monoclinic Y4N2S3 (C2/m), for T = 300 K | DFT (r2SCAN) | a-axis lattice thermal conductivity 7.0 W/m-K | lattice thermal conductivity along the b axis 14 W/m-K | κL,c 7.4 W/m-K